Computed values

Mn4Fe5Ga2Ge3 (Cmmm), (010) surface | RPBE | adsorption energy of atomic nitrogen at the GGA-RPBE level: -0.23 eV | adsorption energy of atomic oxygen at the GGA-RPBE level: 0.04 eV | difference in energy of adsorption (N minus O) at the GGA-RPBE level: -0.27 eV
U$_{2}$NiC$_{2}$ (I4/mmm), (110)-oriented surface | RPBE | adsorption energy of atomic nitrogen at the GGA-RPBE level: -1.25 eV
La$_{2}$Ag (I4/mmm), (001)-oriented surface | RPBE | adsorption energy of atomic nitrogen at the GGA-RPBE level: -1.71 eV
ThOsIrSiP (P4/nmm), (100)-oriented surface | RPBE | adsorption energy of atomic nitrogen at the GGA-RPBE level: -0.70 eV